Formula & Functional & Remark & Result \\
\hline
MnIr(112)/cubic ZnS(110) & r2SCAN+rVV10 & this method failed a lab check: work of separation & ideal work of separation 1.91 J/m² \\
I-4 ZnAl2Se4(001) on Pmc21 AlInN2(100) [wurtzite (11-20)], fit 2 & r2SCAN+rVV10 & - & ideal work of separation 1.33 J/m²; minimum atom–atom distance between film and substrate 1.81 Å; interface dipole barrier 0.994 eV \\
Fm-3m MgO(100) on Pnma BaCu2Se2(100) & r2SCAN+rVV10 & - & ideal work of separation 0.732 J/m²; minimum atom–atom distance between film and substrate 1.87 Å; interface dipole barrier -1.22 eV \\
ZnIn$_2$Te$_4$(100)/ZnGa$_2$O$_4$(100) & r2SCAN+rVV10 & - & ideal work of separation 1.10 J/m²; minimum atom–atom distance between film and substrate 2.08 Å; interface dipole barrier 0.126 eV \\
Al(111)/Ge$_2$As$_2$Te$_5$(0001) & r2SCAN+rVV10 & this method failed a lab check: work of separation & ideal work of separation 0.634 J/m² \\
GdAlO$_3$(110)/BeSiN$_2$(010) & r2SCAN+rVV10 & - & ideal work of separation 2.40 J/m²; minimum atom–atom distance between film and substrate 1.68 Å; interface dipole barrier -2.05 eV \\
SrNb$_2$O$_6$(010)/CaHBr(001) & r2SCAN+rVV10 & - & ideal work of separation 0.372 J/m²; minimum atom–atom distance between film and substrate 2.85 Å; interface dipole barrier -0.321 eV \\
SnSe(100) (Pnma)/AgGaSe$_2$(101) & r2SCAN+rVV10 & - & ideal work of separation 0.38 J/m²; minimum atom–atom distance between film and substrate 2.77 Å; interface dipole barrier -0.45 eV \\
Co$_2$MnSi(111)/CdF$_2$(111) & r2SCAN+rVV10 & this method failed a lab check: work of separation & ideal work of separation 1.47 J/m² \\
BaZrO$_3$(110)/CdSnP$_2$(110) & r2SCAN+rVV10 & - & ideal work of separation 1.16 J/m²; minimum atom–atom distance between film and substrate 2.07 Å; interface dipole barrier -1.28 eV \\
Mo(110)/Ir(110) & r2SCAN+rVV10 & - & ideal work of separation 5.93 J/m²; minimum atom–atom distance between film and substrate 2.52 Å; ΔΦ (film relative to the substrate) -0.37 eV \\
F-43m SiGe(110) on P63/mmc MoS2(0001) & r2SCAN+rVV10 & - & ideal work of separation 0.270 J/m²; minimum atom–atom distance between film and substrate 3.08 Å; interface dipole barrier -0.157 eV \\
Nb$_3$Pt(100)/body-centered cubic W(100) & r2SCAN+rVV10 & - & ideal work of separation 5.60 J/m²; minimum atom–atom distance between film and substrate 2.70 Å; ΔΦ (film relative to the substrate) -0.647 eV \\
ScRh$_3$(110)/monoclinic MoTe$_2$(001) & r2SCAN+rVV10 & - & ideal work of separation 1.98 J/m²; minimum atom–atom distance between film and substrate 2.50 Å; ΔΦ (film relative to the substrate) -0.390 eV \\
hexagonal NbN(10$\bar{1}$0)/ZrCoBi(110) & r2SCAN+rVV10 & this method failed a lab check: work of separation & ideal work of separation 2.23 J/m² \\
CaAg(010)/NdMg$_2$(111) & r2SCAN+rVV10 & - & ideal work of separation 1.29 J/m²; minimum atom–atom distance between film and substrate 2.85 Å; ΔΦ (film relative to the substrate) -1.07 eV \\
Ag(100)/Ca$_4$Al$_6$O$_{13}$(100) & r2SCAN+rVV10 & this method failed a lab check: work of separation & ideal work of separation 0.592 J/m² \\
CuZn(110)/B-terminated VB$_2$(0001) stack & r2SCAN+rVV10 & - & ideal work of separation 3.11 J/m²; work of adhesion W$_{ad}$ (at most 2γ_metal) 3.11 J/m²; angle of contact 22 deg; equilibrium interfacial distance d$_0$ 1.93 Å \\
R-3m KYS2(0001) on R-3c Al2O3(0001) & r2SCAN+rVV10 & - & ideal work of separation 0.715 J/m²; minimum atom–atom distance between film and substrate 2.49 Å; interface dipole barrier -2.38 eV \\
Pm-3m ScPd3(100) on Pmc21 InGaN2(100) [wurtzite (11-20)] & r2SCAN+rVV10 & this method failed a lab check: work of separation & ideal work of separation 3.39 J/m² \\
KSmS$_2$(10$\bar{1}$4)/Si$_3$Ge(210) [diamond structure (310)] & r2SCAN+rVV10 & - & ideal work of separation 0.712 J/m²; minimum atom–atom distance between film and substrate 2.24 Å; interface dipole barrier -1.14 eV \\
CaSb$_2$O$_6$(10$\bar{1}$2)/ZnGeP$_2$(100) & r2SCAN+rVV10 & - & ideal work of separation 1.43 J/m²; minimum atom–atom distance between film and substrate 1.64 Å; interface dipole barrier 0.01 eV \\
Pd$_{20}$Te$_7$(10$\bar{1}$1)/ScAl$_3$(111) & r2SCAN+rVV10 & - & ideal work of separation 3.26 J/m²; minimum atom–atom distance between film and substrate 2.39 Å; ΔΦ (film relative to the substrate) 0.46 eV \\
P4/mmm Ba2Nb5O9(001) on F-43m AlSb(110) & r2SCAN+rVV10 & this method failed a lab check: work of separation & ideal work of separation 0.674 J/m² \\
Cu(001)/CoSi(001) stack & r2SCAN+rVV10 & - & ideal work of separation 3.19 J/m²; work of adhesion W$_{ad}$ (at most 2γ_metal) 3.19 J/m²; angle of contact 55 deg; equilibrium interfacial distance d$_0$ 1.83 Å \\
Aea2 Si2CN4(100) on Pm-3m Na3OCl(100) & r2SCAN+rVV10 & - & ideal work of separation 2.21 J/m²; minimum atom–atom distance between film and substrate 1.61 Å; interface dipole barrier 2.21 eV \\
P-4m2 AlGaAs2(100) [zincblende (110)] on I-42d CdSiAs2(110) & r2SCAN+rVV10 & - & ideal work of separation 1.70 J/m²; minimum atom–atom distance between film and substrate 2.40 Å; interface dipole barrier 0.0279 eV \\
AlGaAs$_2$(112) [zincblende (110)]/BiFeO$_3$(11$\bar{2}$0) & r2SCAN+rVV10 & - & ideal work of separation 1.70 J/m²; minimum atom–atom distance between film and substrate 1.75 Å; interface dipole barrier 0.24 eV \\
P6/mmm FeSn(0001) on Fm-3m Cu(111) & r2SCAN+rVV10 & - & ideal work of separation 3.26 J/m²; minimum atom–atom distance between film and substrate 2.59 Å; ΔΦ (film relative to the substrate) -0.232 eV \\
PtF$_4$(100)/Li$_2$O(111) & r2SCAN+rVV10 & - & ideal work of separation 1.28 J/m²; minimum atom–atom distance between film and substrate 1.90 Å; interface dipole barrier 5.63 eV \\
TbNiSb(110)/CuInS$_2$(110) & r2SCAN+rVV10 & - & ideal work of separation 1.43 J/m²; minimum atom–atom distance between film and substrate 2.29 Å; interface dipole barrier -1.22 eV \\
YCo$_5$(0001)/ScAl$_3$(111) & r2SCAN+rVV10 & - & ideal work of separation 4.25 J/m²; minimum atom–atom distance between film and substrate 2.45 Å; ΔΦ (film relative to the substrate) 0.0311 eV \\